Computed values

Calculations on DyNi2P2 in I4/mmm, no. 139 with MACE-MPA-0 (machine-learned potential) yield a unit-cell volume of 140.6 Å³ and a number of formula units Z of 2.
Calculations on InAlAsSb in P3m1, no. 156 with PET-OMAD-S (machine-learned potential) yield a unit cell volume of 114.4 Å³, a number of formula units Z of 1 and a volume per atom of 28.60 Å³.
With DFT-HSE06, we obtain for BaWNF5 in Pna21 a conventional cell volume (32 atoms) of 560.6 Å³.
Calculations on Mo2W7 in P-3m1, no. 164 with DFT-r2SCAN yield a unit cell volume of 143.3 Å³ and a number of formula units Z of 1.
Calculations on Ca2TiNbO6 in R3, no. 146 with DFT-r2SCAN yield a cell volume V (hexagonal axes, Z = 3) of 381.3 Å³.
With DFT-r2SCAN, we obtain for Sr2Cu2IrO5 in P-1, no. 2 a unit cell volume (Z = 4) of 527.6 Å³.
With BLYP+D3(BJ), we obtain for CaZnP in C2/m, no. 12 a cell volume of 243.9 Å³ and a number of formula units Z of 4.
With DFT-PBEsol, we obtain for WPd2Au in R-3m a unit-cell volume (hexagonal axes) of 184.6 Å³ and a number of formula units Z of 3.
With DFT-r2SCAN, we obtain for Ba7BrClF12 in P-6, no. 174 a cell volume V (Z = 1) of 413.9 Å³.
Calculations on Sr2Pd3GaGe4 in P-4m2, no. 115 with DFT-r2SCAN yield a conventional cell volume of 199.5 Å³, a number of formula units Z of 1 and a volume per atom of 19.95 Å³.
Calculations on TiO2 in P3221, no. 154 with DFT-PBEsol yield a volume of the conventional unit cell of 177.2 Å³ and a number of atoms in the cell of 9.
With DFT-PBEsol, we obtain for AuGaSe2 in I-42d, no. 122 a unit cell volume of 386.5 Å³, a number of atoms in the cell of 16 and a volume per atom of 24.16 Å³.
With optB88-vdW, we obtain for AuAl in P4/nmm a unit cell volume of 69.67 Å³ and a number of atoms in the cell of 4.
Calculations on NaNbBr3Cl5 in P1, no. 1 with optB86b-vdW yield a conventional cell volume (Z = 1) of 281.3 Å³.
With DFT (LDA), we obtain for Li2S in Fm-3m, no. 225 a unit-cell volume of 172.4 Å³ and a number of formula units Z of 4.
With DFT-HSE06, we obtain for Ti3NbMoAl in I4/mmm, no. 139 a unit-cell volume (24 atoms) of 394.4 Å³ and a volume per atom of 16.43 Å³.
With PET-OMat-S+D3(BJ) (machine-learned potential), we obtain for InAl3As4 in Amm2 a unit cell volume of 385.5 Å³, a number of formula units Z of 2 and a volume per atom of 24.09 Å³.
With DFT-r2SCAN, we obtain for BaNb2O5 in I-4m2, no. 119 a cell volume V (32 atoms) of 412.8 Å³.
Calculations on MoNiAs in P-62m, no. 189 with DFT-PBE yield a cell volume V of 122.9 Å³, a number of formula units Z of 3 and a volume per atom of 13.65 Å³.
With DFT (LDA), we obtain for AgAuAs2O4 in Pm, no. 6 a cell volume V of 106.8 Å³ and a number of formula units Z of 1.
Calculations on Fe2As in P4/nmm, no. 129 with DFT-PBEsol yield a unit cell volume of 73.69 Å³ and a number of atoms in the cell of 6.
Calculations on Mn3Co3GaSn in P4mm, no. 99 with DFT-PBEsol yield a unit cell volume of 99.09 Å³ and a number of formula units Z of 1.
Calculations on Sr4HfGe3O12 in P-1 with MACE-MPA-0 (machine-learned potential) yield a unit cell volume (20 atoms) of 241.0 Å³.
With DFT-r2SCAN, we obtain for Cu2InS3 in Fdd2 a conventional cell volume (Z = 16) of 1901 Å³.
Calculations on NaLaPb in Pnma, no. 62 with DFT-r2SCAN yield a conventional cell volume (12 atoms) of 382.8 Å³ and a volume per atom of 31.90 Å³.
Calculations on GdCu2 in Fd-3m with DFT-r2SCAN yield a unit-cell volume of 408.0 Å³ and a number of formula units Z of 8.
Calculations on CsAuO in I4/mmm, no. 139 with HSE06+D3 yield a volume of the conventional unit cell of 613.4 Å³ and a number of atoms in the cell of 24.
With DFT-PBEsol, we obtain for AgCuIn2Te4 in I-42m, no. 121 a volume of the conventional unit cell (Z = 2) of 499.9 Å³.
Calculations on CdSnZn2O4 in C2/m, no. 12 with SevenNet-l3i5 (machine-learned potential) yield a cell volume V (Z = 2) of 209.2 Å³.
With DFT-PBEsol, we obtain for Ga3Ni2 in P-3m1, no. 164 a conventional cell volume of 67.47 Å³ and a number of formula units Z of 1.
With DFT-r2SCAN, we obtain for powellite (CaMoO4) a unit-cell volume of 310.8 Å³ and a number of atoms in the cell of 24.
With PET-MAD-S 1.6 (machine-learned potential), we obtain for GeSi3 in P-4m2, no. 115 a conventional cell volume of 83.01 Å³ and a number of formula units Z of 1.